Simulation summary

DFT-r2SCAN run on monoclinic La6Sc2Mg (space group C2/m, No. 12) finished: nearest neighbours (La–Sc) = 3.47 Å, nearest neighbours (La–La) = 3.48 Å, nearest neighbours (La–Mg) = 3.56 Å
DFT-r2SCAN run on orthorhombic Fe3B (space group Pnma, No. 62) finished: nearest neighbours (Fe–B) = 2.10 Å
DFT-r2SCAN run on rhombohedral Eu6UO12 (space group R-3, No. 148) finished: nearest neighbours (U–O) = 2.09 Å, nearest neighbours (Eu–O) = 2.25 Å
DFT-r2SCAN run on hexagonal Y3Mg3IrPd2 (space group P-62m, No. 189) finished: nearest neighbours (Mg–Ir) = 2.72 Å, nearest neighbours (Mg–Pd) = 2.84 Å, nearest neighbours (Y–Ir) = 2.95 Å
DFT-r2SCAN run on monoclinic NbCoB (space group P21/m, No. 11) finished: nearest neighbours (Co–B) = 2.09 Å, nearest neighbours (Nb–B) = 2.41 Å
DFT-r2SCAN run on orthorhombic GeP3 (space group Pmm2, No. 25) finished: nearest neighbours (P–P) = 2.29 Å, nearest neighbours (Ge–P) = 2.39 Å
DFT-r2SCAN run on ThCr2Si2-type LaCo2Si2 (space group I4/mmm) finished: nearest neighbours (Co–Si) = 2.28 Å, nearest neighbours (La–Si) = 3.18 Å
DFT-r2SCAN run on fluorite PuO2 finished: nearest neighbours (Pu–O) = 2.34 Å
r2SCAN+rVV10 run on monoclinic Sr3S2I2 (space group C2/m, No. 12) finished: nearest neighbours (Sr–S) = 2.93 Å, nearest neighbours (Sr–I) = 3.35 Å
DFT-r2SCAN run on double perovskite La2ZnTiO6 finished: nearest neighbours (Ti–O) = 1.96 Å, nearest neighbours (Zn–O) = 2.09 Å, nearest neighbours (La–O) = 2.40 Å
r2SCAN+rVV10 run on K2SnAsO (space group P21/m) finished: nearest neighbours (Sn–O) = 2.00 Å, nearest neighbours (K–O) = 2.56 Å, nearest neighbours (Sn–As) = 2.74 Å
DFT-r2SCAN run on tetragonal Y2IrGa8 (space group P4/mmm, No. 123) finished: nearest neighbours (Ir–Ga) = 2.53 Å, nearest neighbours (Ga–Ga) = 2.70 Å, nearest neighbours (Y–Ga) = 2.97 Å